Calculations on MgCu2F6 (P-31m) with CHGNet 0.3.0 (machine-learned potential) yield a volume of the unit cell of 102.9 Å³, a number of atoms in the cell of 9 and a volume per atom of 11.43 Å³.